Computed values

Calculations on Nb7 Ru1 (space group I4/mmm, tetragonal) with r²SCAN yield a superconducting energy gap of 0.20 meV, a relative width of the superconducting gap distribution of 36 %, a London length λL of 37 nm, a coherence length ξ of 410 nm, an electronic heat capacity coefficient renormalised by electron-phonon coupling of 23 mJ/(K² mol of formula units) and a DOS at EF summed over both spin channels of 0.81 per eV per atom.
Calculations on Ge2 La1 Rh1 (space group Cmcm, orthorhombic) with r²SCAN yield a superconducting energy gap of 0.28 meV, a relative width of the superconducting gap distribution of 34 %, a London length λL of 54 nm, a coherence length ξ of 300 nm, an electronic heat capacity coefficient renormalised by electron-phonon coupling of 6.5 mJ/(K² mol of formula units) and a DOS at EF summed over both spin channels of 0.43 per eV per atom.
Calculations on Al2 C1 Ga1 (space group P63/mmc, hexagonal) with r²SCAN yield a superconducting energy gap of 0.36 meV, a relative width of the superconducting gap distribution of 150 %, a London length λL of 45 nm, a coherence length ξ of 370 nm, an electronic heat capacity coefficient renormalised by electron-phonon coupling of 2.3 mJ/(K² mol of formula units) and a DOS at EF summed over both spin channels of 0.15 per eV per atom.
Calculations on As1 Pd1 Sr1 (space group P63/mmc, hexagonal) with r²SCAN yield a superconducting energy gap of 0.16 meV, a relative width of the superconducting gap distribution of 53 %, a London length λL of 52 nm, a coherence length ξ of 500 nm, an electronic heat capacity coefficient renormalised by electron-phonon coupling of 6.4 mJ/(K² mol of formula units) and a DOS at EF summed over both spin channels of 0.60 per eV per atom.